Compound  Space group  Theory  dω/dP of the highest-frequency Γ-point mode [cm⁻¹ per GPa]  Grüneisen constant of the highest-wavenumber vibration at the Brillouin zone centre  Pressure-induced shift rate of the highest-frequency Raman peak [cm⁻¹ per GPa]  Lowest mode Grüneisen parameter among Γ-point phonons above 50 cm⁻¹  Hydrostatic bulk modulus [GPa]
Cs2LiBiO4  Cmc21  r²SCAN  11.03  0.51  11.03  0.09  31